Calculated properties

Calculations on CaMn16O32 (Pm) with r2SCAN+U yield a net magnetic moment per formula unit of 0.00 μB.
Calculations on Hf3C2 (C2/m) with r2SCAN+rVV10 yield a net magnetic moment per formula unit of 0.00 μB.
With r2SCAN, we obtain for IrOF4 (I4/m) a net magnetic moment per formula unit of 0.00 μB.
Calculations on InTi4N3 (P63/mmc) with r2SCAN yield a net magnetic moment per formula unit of 0.00 μB.